## Ta2Nb4Mo (space group P-1)
DFT-r2SCAN results
distance to the convex hull: 37 meV/atom
E_coh: 6.78 eV per atom
density of states at the Fermi level: 1.16 per eV per atom
bare electronic specific heat coefficient γ: 19.11 mJ/(mol K²)
density: 11.16 g cm⁻³
ΔE_f with SOC: -0.032 eV per atom

## C49 HfSi2
DFT-r2SCAN results
phonon entropy S_ph(50 K): 4.2 J/(mol K)
phonon entropy S_ph(100 K): 18.6 J/(mol K)
phonon entropy S_ph(200 K): 50.1 J/(mol K)
phonon entropy S_ph(298 K): 74.7 J/(mol K)
phonon entropy S_ph(600 K): 123.3 J/(mol K)
phonon entropy S_ph(1000 K): 160.8 J/(mol K)

## BaSr2CaPd (space group P4/mmm)
DFT-r2SCAN results
distance to the convex hull: 37 meV/atom
E_coh: 2.64 eV per atom
density of states at the Fermi level: 0.65 per eV per atom
bare electronic specific heat coefficient γ: 7.70 mJ/(mol K²)
density: 3.45 g cm⁻³

## MnPd3Al4 (space group P4/mmm)
PBEsol+DMFT results
electronic specific heat coefficient: 34.744 mJ/(mol K²)

## TaNbN2 (space group Cmc2_1)
PBEsol+DMFT results
electronic specific heat coefficient: 0.308 mJ/(mol K²)

## AuSn2 with Zn substituted for 2 of the 8 Au atoms and Al for 5 of the 16 Sn atoms
DFT-r2SCAN results
remark: it fails the test of stability
ΔV/V on formation from the elements: 4.35 %
ΔH_f: -0.0942 eV/atom
energy relative to the lowest-energy decomposition products: 0.1374 eV/atom

## LaNiTeO6 (space group C2)
r2SCAN+U results
constant-volume heat capacity (Cv, 50 K): 27.0 J/(mol K)
constant-volume heat capacity (Cv, 100 K): 67.5 J/(mol K)
constant-volume heat capacity (Cv, 200 K): 131.4 J/(mol K)
constant-volume heat capacity (Cv, 298 K): 168.3 J/(mol K)
constant-volume heat capacity (Cv, 600 K): 207.0 J/(mol K)
constant-volume heat capacity (Cv, 1000 K): 217.8 J/(mol K)

## MgTiIrAl (space group F-43m)
DFT-r2SCAN results
constant-volume heat capacity (Cv, 50 K): 16.4 J/(mol K)
constant-volume heat capacity (Cv, 100 K): 45.2 J/(mol K)
constant-volume heat capacity (Cv, 200 K): 76.8 J/(mol K)
constant-volume heat capacity (Cv, 298 K): 88.0 J/(mol K)
constant-volume heat capacity (Cv, 600 K): 96.4 J/(mol K)
constant-volume heat capacity (Cv, 1000 K): 98.4 J/(mol K)

## Hg2CdSe3 (space group Cc)
r2SCAN+rVV10 results
distance to the convex hull: 20 meV/atom
E_coh: 2.21 eV per atom
density of states at the Fermi level: 0.004 per eV per atom
bare electronic specific heat coefficient γ: 0.054 mJ/(mol K²)
density: 7.21 g cm⁻³
ΔE_f with SOC: -0.399 eV per atom

## Heusler Co2FeGe (space group Fm-3m)
DFT-r2SCAN results
heat capacity at constant pressure (T = 300 K): 93.2 J/(mol K)
gravimetric heat capacity (T = 300 K): 0.379 J g⁻¹ K⁻¹
electronic contribution to the heat capacity: 0.4 J/(mol K)

## CuMgP2O7 (space group P-1)
DFT-r2SCAN results
constant-volume heat capacity (Cv, 50 K): 22 J/(mol K)
constant-volume heat capacity (Cv, 100 K): 66 J/(mol K)
constant-volume heat capacity (Cv, 200 K): 135 J/(mol K)
constant-volume heat capacity (Cv, 298 K): 177 J/(mol K)
constant-volume heat capacity (Cv, 600 K): 235 J/(mol K)
constant-volume heat capacity (Cv, 1000 K): 258 J/(mol K)

## W2Ir3Co3 (space group P-6m2), under biaxial strain of +0.75% in the (11-20) plane
PBEsol+DMFT results
electronic specific heat coefficient: 26.272 mJ/(mol K²)

## CoNi4 (space group I4/m), shear strain of +1.5% between the [110] and [001] directions
PBEsol+DMFT results
electronic specific heat coefficient: 129.80 mJ/(mol K²)

## PdNi5 (space group P-62m), (10-10) surface plane, 7.5 Å thin film
PBEsol+DMFT results
electronic specific heat coefficient: 146.88 mJ/(mol K²)

## Ba3Rh2MoO9 (space group P6_3/mmc)
DFT-r2SCAN results
constant-volume heat capacity (Cv, 50 K): 63 J/(mol K)
constant-volume heat capacity (Cv, 100 K): 140 J/(mol K)
constant-volume heat capacity (Cv, 200 K): 243 J/(mol K)
constant-volume heat capacity (Cv, 298 K): 297 J/(mol K)
constant-volume heat capacity (Cv, 600 K): 351 J/(mol K)
constant-volume heat capacity (Cv, 1000 K): 364 J/(mol K)

## La3Pt3In8 (space group C2/m)
DFT-r2SCAN results
distance to the convex hull: 59 meV/atom
E_coh: 4.19 eV per atom
density of states at the Fermi level: 0.40 per eV per atom
bare electronic specific heat coefficient γ: 13.3 mJ/(mol K²)
density: 9.57 g cm⁻³
ΔE_f with SOC: -0.747 eV per atom